Calculated properties

When TaGe2 (Fddd) is calculated with r²SCAN+rVV10, the unit cell volume is 384.7 Å³ and the number of atoms in the cell is 24.
When Ba3Sn2S7 (I4/mmm) is calculated with optB88-vdW, the unit-cell volume (Z = 2) is 669.3 Å³ and the volume per atom is 27.89 Å³.